## Ca3Pd3Ga2 (Cmcm)
DFT-r2SCAN results
V_zz(Ga): 3.19 ×10²¹ V/m²
EFG asymmetry parameter η at the Ga site: 0.73
Ga quadrupolar coupling constant C_Q (absolute value): 13.2 MHz
position of the highest-frequency peak in the gallium NQR spectrum: 7.16 MHz

## Ba2TiSnO6 (Fm-3m)
DFT-r2SCAN results
V_zz(Ba): 0.00 ×10²¹ V/m²
V_zz(Ti): 0.00 ×10²¹ V/m²
V_zz(Sn): 0.00 ×10²¹ V/m²
V_zz(O): 6.96 ×10²¹ V/m²
EFG asymmetry parameter η at the O site: 0.00
O quadrupolar coupling constant C_Q (absolute value): 4.31 MHz

## Rh2Zr3Si3 (Cmcm)
DFT-r2SCAN results
V_zz(Rh): -2.25 ×10²¹ V/m²
EFG asymmetry parameter η at the Rh site: 0.63

## ZrSc3Tl3Te8 (R-3m)
r2SCAN+rVV10 results
V_zz(Tl): -5.31 ×10²¹ V/m²
EFG asymmetry parameter η at the Tl site: 0.09
V_zz(Sc): -0.75 ×10²¹ V/m²
EFG asymmetry parameter η at the Sc site: 0.71
Sc quadrupolar coupling constant C_Q (absolute value): 3.97 MHz
position of the highest-frequency peak in the scandium NQR spectrum: 0.805 MHz

## ZnTi2P3O12 (R-3c)
r2SCAN+U results
V_zz(Zn): -2.29 ×10²¹ V/m²
EFG asymmetry parameter η at the Zn site: 0.00
Zn quadrupolar coupling constant C_Q (absolute value): 6.76 MHz
position of the highest-frequency peak in the zinc NQR spectrum: 2.03 MHz
V_zz(Ti): -4.37 ×10²¹ V/m²
EFG asymmetry parameter η at the Ti site: 0.00

## TcBaTl2I8 (P-1)
r2SCAN+rVV10 results
V_zz(Tl): -5.73 ×10²¹ V/m²
EFG asymmetry parameter η at the Tl site: 0.66
V_zz(Ba): -10.5 ×10²¹ V/m²
EFG asymmetry parameter η at the Ba site: 0.87
Ba quadrupolar coupling constant C_Q (absolute value): 60.2 MHz
position of the highest-frequency peak in the barium NQR spectrum: 33.7 MHz

## CoTi2B2 (P4/mbm)
DFT-r2SCAN results
V_zz(Ti): -2.96 ×10²¹ V/m²
EFG asymmetry parameter η at the Ti site: 0.73
Ti quadrupolar coupling constant C_Q (absolute value): 17.7 MHz
position of the highest-frequency peak in the titanium NQR spectrum: 3.57 MHz
V_zz(Co): 3.61 ×10²¹ V/m²
EFG asymmetry parameter η at the Co site: 0.00

## NiCaIO6 (P312)
DFT-r2SCAN results
V_zz(O): 13.9 ×10²¹ V/m²
EFG asymmetry parameter η at the O site: 0.47
O quadrupolar coupling constant C_Q (absolute value): 8.62 MHz
position of the highest-frequency peak in the oxygen NQR spectrum: 2.49 MHz